Q: What does r2SCAN meta-GGA give for monoclinic ordered La$_3$Mg$_{1.5}$Zn$_{0.5}$ (space group P2$_1$/m)?
A: The saturation magnetic polarisation J$_s$ is 0.015 T and the spin polarization at the Fermi level is 1 %.